formula & symmetry & case & theory & remark & result \\
\hline
M-YTaO4 & - & Y_{i} center & r2SCAN with HSE06 band edges & - & unpaired electrons (charge +3) 0.00; unpaired electrons (charge +2) 1; unpaired electrons (charge +1) 0.00; unpaired electrons (charge 0) 1; unpaired electrons (charge -2) 1 \\
SrYF5 & C2/c, #15 & Zr_{Y} center & r2SCAN with HSE06 band edges & - & unpaired electrons (charge +1) 0.00; unpaired electrons (charge 0) 1; unpaired electrons (charge -1) 0.00 \\
cubic perovskite CsCaF3 & - & Ca_{i} center & r2SCAN with HSE06 band edges & - & unpaired electrons (charge +2) 0.00; unpaired electrons (charge +1) 1; unpaired electrons (charge 0) 0.00 \\
Li5TlO4 & P4_2/nmc, #137 & O_{i} center & r2SCAN with HSE06 band edges & - & unpaired electrons (charge +1) 1; unpaired electrons (charge 0) 0.00; unpaired electrons (charge -1) 1; unpaired electrons (charge -2) 0.00 \\
AuCl & I4_1/amd, #141 & Se_{Cl} center & r2SCAN+rVV10 with HSE06 band edges & - & unpaired electrons (charge 0) 1; unpaired electrons (charge -1) 0.00 \\
CuPdSbS3 & P2_12_12_1, #19 & Pd_{Cu} center & r2SCAN with HSE06 band edges & - & unpaired electrons (charge +1) 0.00; unpaired electrons (charge 0) 1; unpaired electrons (charge -1) 0.00 \\
BaSr3F8 & Pm-3m, #221 & Li_{Sr} center & r2SCAN with HSE06 band edges & - & unpaired electrons (charge +1) 0.00; unpaired electrons (charge 0) 1; unpaired electrons (charge -1) 0.00 \\
RbLaW2O8 & C2/m, #12 & V_{La} center & r2SCAN with HSE06 band edges & further charges may be stable & unpaired electrons (charge +3) 2; unpaired electrons (charge +1) 2; unpaired electrons (charge -2) 1; unpaired electrons (charge -3) 0.00 \\
cubic BaF2 & - & Li_{i} center & r2SCAN with HSE06 band edges & further charges may be stable & unpaired electrons (charge +1) 0.00; unpaired electrons (charge 0) 1 \\
paralstonite BaCa(CO3)2 & - & V_{O} center, 6g site at (0.19, 0.51, 0.64) & r2SCAN with HSE06 band edges & further charges may be stable & unpaired electrons (charge +2) 0.00; unpaired electrons (charge +1) 1; unpaired electrons (charge 0) 0.00 \\
Ca6HfO8 & Fm-3m, #225 & Nb_{Hf} center & r2SCAN with HSE06 band edges & - & unpaired electrons (charge +1) 0.00; unpaired electrons (charge 0) 1; unpaired electrons (charge -1) 2; unpaired electrons (charge -2) 3 \\
alpha-Bi2O2(SeO3) & Aem2, #39 & S_{O} center, 8d site (0.42, 0.15, 0.17) & r2SCAN+rVV10 with HSE06 band edges & - & unpaired electrons (charge +3) 1; unpaired electrons (charge +2) 0.00; unpaired electrons (charge 0) 0.00; unpaired electrons (charge -2) 0.00 \\